Simulation summary

With HSE06+D3, we obtain for ZnBr2 in Ibam a calculated least direct gap of 4.77 eV, a calculated band gap with spin-orbit coupling of 4.60 eV, a density of 4.16 g/cm³ and an energy above competing phases of 36 meV/atom. Measurements on ZnBr2 (orthorhombic) find a density of 4.2 g/cm³.